Computed values

r2SCAN+U gives CsCrTiF6 [#5] a computed E_g (direct) of 1.46 eV.
HSE06 predicts that Gd2SiI2 [#166] has a computed E_g (direct) of 0.51 eV.